Computed values

MnMgNa2O4 (P2/m) was studied in r2SCAN+U, where its reductive stability limit versus lithium metal equals 1.91 V and its theoretical Li capacity of the first reduction plateau equals 57 mAh/g.